Computed values

## strontium hafnium oxide (R-3c)
r²SCAN results
formation energy relative to the convex hull: 0.0 meV/atom
E_coh: 6.98 eV per atom
mass density: 7.61 g/cm3
ΔHf (incl. SOC): -3.645 eV per atom
measured: SrHfO3 (monoclinic): formation enthalpy = -1827 kJ/mol; SrHfO3 (orthorhombic perovskite, Pnma): density = 7.6 g/cm³

## magnesium tetraboride (Pnma)
HSE06 with spin–orbit coupling results
carrier concentration n = p in the undoped material at 600 K: 7.9e+16 cm⁻³
carrier concentration n = p in the undoped material at 900 K: 1.3e+18 cm⁻³

## BaNiGa3 (I4mm)
r²SCAN results
dNN(Ni–Ga): 2.48 Å
dNN(Ba–Ga): 3.31 Å

## ScSb3Te6 (P-3m1)
r2SCAN+rVV10 results
mean atomic volume: 31.3 Å^3/atom

## MnNi2Pd (P4/mmm)
r²SCAN results
remark: metallic, and in good metals electrons carry most of the heat
B/G: 2.04
longitudinal sound velocity: 5.62 km s⁻¹
shear-wave speed cs: 3.06 km s⁻¹
average sound velocity: 3.41 km s⁻¹
T_Debye: 438 K
minimum lattice thermal conductivity: 1.2 W m-1 K-1

## Hf3CS3 (P2_1/m)
r²SCAN results
mass density: 8.64 g/cm3
energy relative to competing phases: 12 meV/atom
E_coh: 6.69 eV per atom
electronic DOS g(EF): 0.19 per eV per atom

## Ti2Pd8Au (C2/m)
r²SCAN results
unscreened plasma energy of the conduction electrons: 3.51 eV
unscreened plasma energy (minimum over polarisation directions): 3.37 eV
first (lowest) plasmon energy: 8.72 eV
localised surface plasmon Q factor (−ε1/ε2) for 633 nm light: 0.03
solar absorptance αs (opaque): 36 %
visible light transmittance of a 10 nm film: 14 %

## Ba3Zn2NiO6 (C2)
OFR2 results
remark: doubtful: it includes the strain energy of another functional's geometry
mixing enthalpy with respect to P3121 BaZnO2 and P3121 BaNiO2: 13.41 meV/atom